Calculated properties

- trigonal Ni2AuCuSn4 in P312, no. 149: PET-OMat-S (machine-learned potential) cell volume V (24 atoms) 461.6 Å³, volume per atom 19.23 Å³
- rhombohedral Y3C in R-3m, no. 166: vdW-DF3-opt2 unit cell volume (hexagonal axes, 12 atoms) 297.7 Å³
- triclinic IrTe7Br7 in P-1, no. 2: r²SCAN+rVV10 volume of the conventional unit cell (30 atoms) 936.6 Å³, volume per atom 31.22 Å³
- monoclinic TaNb5N6 in Cm, no. 8: PET-MAD-S 1.6 (machine-learned potential) unit cell volume (24 atoms) 261.9 Å³, volume per atom 10.91 Å³